Calculated properties

With r²SCAN, we obtain for intermetallic Y₃PdPt₂Sn₃ [P6̄2m] a dip position in the reflection spectrum of 480 nm and a reflectance at the dip of 40 %. Calculations on Y₂Mn₃FeGe₄ (yttrium manganese iron germanide) [P4̄m2] with r²SCAN yield a G of 57.3 GPa, an elastic modulus of 142 GPa, a negative ratio of transverse to axial strain of 0.24, a ρ of 6.48 g/cm^3, a bulk modulus (K) of 90.3 GPa and a universal anisotropy index (5G_V/GR + KV/KR − 6) of 0.05. With r²SCAN, we obtain for intermetallic MnCoZn₂ [I4/mmm] a closest Co–Zn contact distance of 2.48 Å, a closest Mn–Co contact distance of 2.49 Å and a closest Mn–Zn contact distance of 2.62 Å. With r²SCAN, we obtain for Tl₃NbO₄ (thallium niobium oxide) [Imm2] an electron effective mass me* along the a direction of 0.54 m0, an electron mass parallel to the b-axis of 0.56 m0 and an electron effective mass me* along the c direction of 3.4 m0. Calculations on Cs₂CuCl₂F₄ [I4/mmm] with r²SCAN yield an energy above the convex hull of 58 meV per atom, a cohesion energy of 3.24 eV/atom and a ρ of 4.23 g/cm^3. Calculations on AlPSe₂S₂ [P222] with HSE06 yield a theoretical Eg^dir of 2.82 eV and a theoretical band gap including spin-orbit coupling of 2.51 eV. Calculations on intermetallic Hf₂MnPd [P4/mmm] with r²SCAN yield an average interband ε₂ between 800 and 2500 nm of 24. With HSE06, we obtain for zircon-type terbium(III) phosphate (remark: 4f levels left out) a theoretical Eg of 7.88 eV. With r2SCAN+rVV10, we obtain for Tl₃Y₂PuSe₆ (thallium yttrium plutonium selenide) [C2/m] a mean atomic volume of 29.0 Å3/atom. Calculations on intermetallic SrCoCdGa₂ [P4/mmm] (with the lattice vectors of SrCoZnGa₂) with PBEsol yield an optical reflectance for 589 nm light of 53.29 %, a real part of the complex refractive index at 589 nm of 4.241, an extinction coefficient κ (λ = 589 nm) of 2.974, a real part of the complex refractive index at 193 nm of 1.071 and an extinction coefficient κ (λ = 193 nm) of 2.003. With r²SCAN, we obtain for intermetallic BaMg₄Zn₉ [I4/mcm] a first-neighbor distance r(Zn–Zn) of 2.55 Å, a closest Mg–Zn contact distance of 2.70 Å and a closest Ba–Mg contact distance of 3.64 Å. With PET-MAD-S 1.6 (machine-learned potential), we obtain for intermetallic Pd₃Al [Immm] a maximum zone-centre phonon frequency ω_max of the modelled cell of 239.9 1/cm. Calculations on intermetallic Ba₂RuCuGa₆ [R3̄m] with r²SCAN yield a n(Ga 4s) per atom summed over filled states of 1.2, a Ga 4s-band center vs. EF (occupied states) of -6.41 eV, a n(Ga 4p) per atom summed over filled states of 2.3 and a Ga 4p-band center vs. EF (occupied states) of -3.11 eV. With r2SCAN+U, we obtain for BaSr₂CoF₈ (barium strontium cobalt fluoride) [P2/m] a Vzz(Ba) of 6.05 ×10²¹ V/m², a barium electric field gradient (EFG) asymmetry parameter of 0.57, an unsigned quadrupole coupling constant (QCC) of Ba of 34.5 MHz, a maximum barium nuclear quadrupole resonance (NQR) frequency of 18.2 MHz, a Vzz(Sr) of 3.01 ×10²¹ V/m² and a strontium electric field gradient (EFG) asymmetry parameter of 0.08. With r²SCAN, we obtain for PbCd₂S₃ (lead cadmium sulfide) [Imm2] a wavenumber of the lowest-lying optical phonon at the Brillouin zone centre (negative if imaginary) of 26.88 1/cm, an average ε∞ of 5.830 and a direction-averaged n(0) of 2.414. With r2SCAN+rVV10 with HSE06 band edges, we obtain for a tin vacancy in Mg₄SnSe₆ (magnesium tin selenide) [Cc] (at the defect's most favorable μ limit) (remark: further charges may be stable) an energy of defect formation with the Fermi level at the gap centre of 0.61 eV. Calculations on Ir₃Te₄ (iridium telluride) [R3̄m] (+1.6% equibiaxial strain in (112̄0)) with BLYP yield a theoretical Eg of 0.00 eV. Calculations on Er₃Cu₄Si₄ (erbium copper silicide) [Immm] with r²SCAN yield an ε′(633 nm) of 6.6 and an imaginary relative permittivity (2nk) at 633 nm of 20. With r2SCAN+U+rVV10, we obtain for KAgCo₂Cl₆ (potassium silver cobalt chloride) [C2/c] a Néel point of 15 K, a MFA critical temperature Tc of 48 K, a Weiss constant θ of -52 K, a magnon bandwidth of 8.5 meV, a fastest spin-wave speed of 4.4 km s⁻¹ and a velocity of the slowest spin waves of 0.87 km s⁻¹. Calculations on CuMgGe₂O₆ [C2/c] with r²SCAN yield a mean atomic volume of 11.0 Å3/atom. Calculations on the (101) surface of ZrS3 [P21/m] (ending in S over ZrS, S and S) with r2SCAN+rVV10 yield a surface energy σ of 0.46 J m⁻². With r2SCAN+U+rVV10, we obtain for FeReO₅ (iron rhenium oxide) [C2/c] a mean atomic volume of 15.1 Å3/atom. With EAM (force field), we obtain for intermetallic Co₃Pd₈ [C2/m] a mean atomic volume of 13.9 Å3/atom. Calculations on intermetallic MgCu₅ [R32] with r²SCAN yield an imaginary part of the interband dielectric function at 0.5 eV of 67, an imaginary part of the interband dielectric function at 0.75 eV of 22, an imaginary part of the interband dielectric function at 1 eV of 14, an imaginary part of the interband dielectric function at 1.25 eV of 18, an imaginary part of the interband dielectric function at 1.5 eV of 16 and an imaginary part of the interband dielectric function at 2 eV of 8.4.